r2SCAN+rVV10 gives NOCl (P2₁/c) a theoretical lowest direct bandgap of 1.86 eV.
r2SCAN meta-GGA gives K2Pb(SO4)2 (R-3m) a theoretical lowest direct bandgap of 5.33 eV and a theoretical Eg^SOC of 4.42 eV.
r2SCAN meta-GGA gives GeRuO4 (P21/m) a theoretical lowest direct bandgap of 0.84 eV.
HSE06 hybrid DFT gives LiTlThS₃ (lithium thallium thorium sulfide) (Cmcm) a theoretical lowest direct bandgap of 3.33 eV, a theoretical Eg^SOC of 3.02 eV and a theoretical minimum vertical band gap in the presence of SOC of 3.28 eV.
HSE06 hybrid DFT predicts that wurtzite MgSe has a theoretical lowest direct bandgap of 3.69 eV and a theoretical Eg^SOC of 3.58 eV. As measured, MgSe (zincblende, F-43m) has a band gap of 4.0 eV.
HSE06 hybrid DFT gives Rb₄As₂Se₅ (Cm) a theoretical lowest direct bandgap of 2.59 eV and a theoretical Eg^SOC of 2.45 eV.
r2SCAN meta-GGA predicts that Tl₈HfMo₆O₂₄ (thallium hafnium molybdenum oxide) (C2/m) has a theoretical lowest direct bandgap of 3.68 eV and a theoretical Eg^SOC of 3.56 eV.
HSE06 hybrid DFT gives V2Ir2Ge7Si2 (Imm2) a theoretical lowest direct bandgap of 0.98 eV, a ρ_calc of 6.90 g/cm3 and an energy relative to the most stable decomposition products of 166 meV/atom.